Compound & Space group & Case & Functional & Density of states N(E) averaged over approximately E$_F$ ± 0.2 eV [states/eV per atom] \\
\hline
HfTa4Si3 & I4/mcm & (101) surface, 11.3 Å film & WC & 0.661 \\